1. orthorhombic zirconium titanium vanadium silicide Zr₃Ti₃V₄Si₆ (Amm2, #38), neutral Si vacancy (next to 2 Si, 2 Ti, 4 V and 3 Zr), 32-atom cell, from the pure elements: r2SCAN E_form 3.86 eV
2. tetragonal Ta-Nb compound TaNb₇ (I4/mmm, #139), neutral Ta vacancy, 32-atom cell, Ta-rich: PET-MAD-S 1.6 (machine-learned potential) E_form 2.64 eV
3. monoclinic hafnium tin oxide HfSn₃O₈ (P2, #3), neutral O vacancy (site 1 of 4), 24-atom cell, from the pure elements: LDA (remark: doubtful: it includes the strain energy of another functional's geometry) E_form 4.43 eV
4. MnTe2S6 (C2/m), neutral Mn-on-Te antisite, 27-atom cell, from the pure elements: HSE06 (remark: doubtful: it includes the strain energy of another functional's geometry) E_form -1.88 eV